{"compound": "HgNa2Br4", "space_group": "Cmmm", "method": "PET-OMAD-S+D3(BJ) (machine-learned potential)", "heat of formation [eV atom⁻¹]": -1.30}
{"compound": "Rb3Li2ZnF9", "space_group": "P-3m1", "method": "r2SCAN", "per-atom electron population of the occupied Rb(4p) states": 6.0, "occupied Rb 4p band center relative to the Fermi level [eV]": -6.62, "per-atom electron population of the occupied Zn(3d) states": 9.6, "occupied Zn 3d band center relative to the Fermi level [eV]": -5.59, "per-atom electron population of the occupied F(2p) states": 5.7, "occupied F 2p band center relative to the Fermi level [eV]": -1.43}
{"compound": "La3RhGa3Ge2", "space_group": "P-62m", "method": "r2SCAN", "absorption cross section per unit volume of a small sphere in water from 400 to 700 nm [μm²/μm³]": 11, "absorption cross section per unit volume of a small sphere in water from 700 to 1350 nm [μm²/μm³]": 3.6}
{"compound": "Ti4VGa3", "space_group": "I4/mcm", "method": "PET-OMat-S (machine-learned potential)", "elastic stiffness constant C44 [GPa]": 40.68, "Voigt-Reuss-Hill Poisson ratio ν_VRH": 0.295, "polycrystalline longitudinal sound velocity [km s⁻¹]": 5.766, "aggregate shear-wave velocity VS [km s⁻¹]": 3.111, "elastic Debye temperature θD [K]": 411.3}
{"compound": "HoNaS2", "space_group": "R-3m", "system": "mobile electrons", "method": "r²SCAN + spin-orbit coupling", "peak thermoelectric power factor per relaxation time at 300 K [×10¹⁰ W/(m K² s)]": 13, "peak thermoelectric power factor per relaxation time at 600 K [×10¹⁰ W/(m K² s)]": 34, "peak thermoelectric power factor per relaxation time at 900 K [×10¹⁰ W/(m K² s)]": 63}
{"compound": "VZnSi2O6", "space_group": "C2/c", "method": "r²SCAN+U", "max. atomic-sphere spin moment ms [μ_B]": 2.26}
{"compound": "SiO2-B2O3-Na2O-CaO-MgO glass (17.6 mol% Na2O, 7.5 mol% CaO, 5 mol% B2O3 and 4.9 mol% MgO, balance SiO2)", "method": "r²SCAN+rVV10", "remark": "a learned potential made the glass", "isochoric specific heat capacity from harmonic phonons at 100 K [J/g·K]": 0.339, "isochoric specific heat capacity from harmonic phonons at 150 K [J/g·K]": 0.500, "isochoric specific heat capacity from harmonic phonons at 200 K [J/g·K]": 0.625, "isochoric specific heat capacity from harmonic phonons at 250 K [J/g·K]": 0.726, "isochoric specific heat capacity from harmonic phonons at 300 K [J/g·K]": 0.808, "isochoric specific heat capacity from harmonic phonons at 400 K [J/g·K]": 0.931}
{"compound": "SnHgEuS4", "space_group": "Ama2", "method": "PBEsol+U", "remark": "without LO-TO splitting", "highest phonon wavenumber at q = 0 (without LO–TO splitting) [cm-1]": 373}
{"compound": "CaAl2Si2-type Cd2BaAs2", "space_group": "P-3m1", "system": "Cd_{i}, in the growth regime where the defect forms most readily", "method": "r²SCAN+rVV10 with HSE06 band edges", "remark": "further charges may be stable", "defect formation energy at mid-gap [eV]": 1.61}
{"compound": "hexagonal MoTe2(0001) on an YNiSb(110) substrate", "method": "r²SCAN+rVV10 with HSE06 band edges", "band offset VBM(MoTe2) − VBM(YNiSb) [eV]": -0.74, "band offset CBM(MoTe2) − CBM(YNiSb) [eV]": 0.07}
{"compound": "Al2Si2O7", "space_group": "C2/c", "method": "HSE06", "ε(0)": 6.3}
{"compound": "Zn8BeAs6", "space_group": "Cmm2", "method": "r2SCAN", "heat of formation [eV atom⁻¹]": -0.20}